{"compound": "F2 Mg1 Mn1 O8 P2 V1", "space_group": "P1", "method": "r²SCAN+U", "energy above hull [meV/atom]": 61, "density [g/cm³]": 3.26}
{"compound": "LaAuS2", "space_group": "P21/m", "method": "r²SCAN+rVV10", "energy above hull [meV/atom]": 140, "cohesive energy [eV/atom]": 5.05, "density [g/cm³]": 6.01, "formation energy with spin-orbit coupling [eV/atom]": -1.490}